According to r²SCAN, Na₂O₄TlV in I4̄2m has a conventional cell volume of 246.1 Å³ and a number of formula units Z of 2. According to GGA-PBEsol, AsIn₃P₂ in Imm2 has a conventional cell volume of 315.3 Å³ and a number of atoms in the cell of 12. At the HSEsol level, Ga₁₆PdSe₁₆Sr₇Te₁₆ in P2 shows a conventional cell volume (Z = 1) of 1622 Å³. According to vdW-DF-cx, 1T-tantalum diselenide has a conventional cell volume of 63.75 Å³ and a number of formula units Z of 1. At the r²SCAN level, CdCuKSe₂ in I4̄m2 shows a conventional cell volume (Z = 2) of 246.6 Å³. At the GGA-PBE level, magnesium phosphide in Pn3̄m shows a conventional cell volume of 218.2 Å³, a number of atoms in the cell of 10 and a volume per atom of 21.82 Å³. According to r²SCAN, MoSiTi in Pnma has a conventional cell volume of 181.5 Å³ and a number of formula units Z of 4. According to r²SCAN, dimolybdenum nitride in I4₁/amd has a conventional cell volume (Z = 4) of 143.4 Å³. At the HSE level, AgCu in P4/mmm shows a conventional cell volume (2 atoms) of 29.89 Å³ and a volume per atom of 14.95 Å³. According to r²SCAN, AuClI₂K₄ in P2/m has a conventional cell volume of 313.3 Å³ and a number of atoms in the cell of 8. According to r²SCAN, FeRh₂Sn₂Ti₂ in R3m has a conventional cell volume (hexagonal axes) of 351.8 Å³, a number of atoms in the cell of 21 and a volume per atom of 16.75 Å³. At the GGA-PBEsol level, ordered In₀.₅Ga₀.₅BN₂ in P3m1 shows a conventional cell volume (8 atoms) of 75.37 Å³ and a volume per atom of 9.421 Å³. At the r²SCAN level, Ga₂Nb₁₁O₁₈ in P1̄ shows a conventional cell volume of 806.6 Å³ and a number of atoms in the cell of 62. At the r²SCAN level, Ba₂BiO₅Zn in Cmc2₁ shows a conventional cell volume (36 atoms) of 598.3 Å³ and a volume per atom of 16.62 Å³. According to GGA-PBEsol, FeB-type zirconium monosilicide has a conventional cell volume of 138.5 Å³ and a number of atoms in the cell of 8. According to GGA-PBE, stannite CZTS has a conventional cell volume of 327.5 Å³, a number of atoms in the cell of 16 and a volume per atom of 20.47 Å³. According to r²SCAN, B₂Na₄O₅ in C2/c has a conventional cell volume of 491.9 Å³ and a number of formula units Z of 4. According to PET-MAD-S 1.6 (machine-learned potential), In₆NP₅ in C222 has a conventional cell volume of 568.4 Å³ and a number of atoms in the cell of 24. At the OFR2 level, gallium antimonide in Fm3̄m shows a conventional cell volume (8 atoms) of 184.0 Å³. According to MACE-MPA-0 (machine-learned potential), Ir₃O₈Ru in R3̄ has a conventional cell volume (hexagonal axes) of 365.3 Å³ and a number of atoms in the cell of 36. At the r²SCAN level, Ni₁₈Ta₈Zr in I4/mmm shows a conventional cell volume (Z = 2) of 704.2 Å³. According to r²SCAN+rVV10, KLi₂PTe₄ in I4̄2m has a conventional cell volume of 493.3 Å³ and a number of formula units Z of 2. At the r²SCANh level, AgPS in I4̄ shows a conventional cell volume (Z = 8) of 591.6 Å³. According to PET-OMat-S (machine-learned potential), Mg3La3AlGa2Si3 in C2 has a conventional cell volume (24 atoms) of 572.4 Å³. According to PET-OMAD-S (machine-learned potential), Rb2KIrF6 in Fm-3m has a conventional cell volume (40 atoms) of 711.0 Å³ and a volume per atom of 17.77 Å³. At the GGA-PBEsol level, Heusler LiAg2Sn in Fm-3m shows a conventional cell volume of 281.1 Å³ and a number of atoms in the cell of 16. According to GGA-PBE, FeIr₅Mn₃Sc in I4₁md has a conventional cell volume of 564.4 Å³, a number of atoms in the cell of 40 and a volume per atom of 14.11 Å³. According to r²SCAN+rVV10, MgNa₂Si in P6₃/mmc has a conventional cell volume (8 atoms) of 186.6 Å³. According to r²SCAN+U, CoF₆Fe in P1̄ has a conventional cell volume of 108.3 Å³ and a number of formula units Z of 1. According to r²SCAN, KO₃RbSn₂ in R3̄m has a conventional cell volume (hexagonal axes, 21 atoms) of 470.5 Å³ and a volume per atom of 22.40 Å³. According to MACE-MPA-0 (machine-learned potential), As₂InLi₃Mo₂O₁₄ in P1̄ has a conventional cell volume (Z = 1) of 277.5 Å³. According to r²SCAN, S₂Sc₃Se₂ in C2/m has a conventional cell volume of 298.1 Å³ and a number of atoms in the cell of 14.